r2SCAN shifted to the HSE06 gap predicts that Li10N3Br (P-6m2) has a refractive index at long wavelengths of 2.05, an electronic permittivity of 4.20, a refractive index at 589 nm of 2.20, a birefringence at long wavelengths of 0.004, a birefringence at 589 nm of 0.017 and an onset of direct absorption at 1 per μm of 2.95 eV.